Computed values

Formula & Symmetry & Functional & Conventional cell volume [Å³] & Number of atoms in the cell & Volume per atom [Å³] \\
\hline
Ca2MoAgO6 & C2/m & PET-OMat-S (machine-learned potential) & 271.0 & 20 & 13.55 \\